First-principles data

| crystal | symmetry | case | functional | result |
|---|---|---|---|---|
| monoclinic RuSSb | P21/c | O on the S site | DFT-HSE06 | (0/+1) donor level above the valence band 0.08 eV; (0/+1) donor level below the conduction band 1.46 eV; (-1/0) acceptor level above the valence band 1.10 eV; (-1/0) acceptor level below the conduction band 0.44 eV; (-2/-1) double acceptor level above the valence band 1.25 eV; (-2/-1) double acceptor level below the conduction band 0.29 eV |
| 3R β-CCuNS | R3m | Si on the N site | DFT-HSE06 | (0/+1) donor level above the valence band 0.54 eV; (0/+1) donor level below the conduction band 2.88 eV; (-1/0) acceptor level above the valence band 1.53 eV; (-1/0) acceptor level below the conduction band 1.89 eV |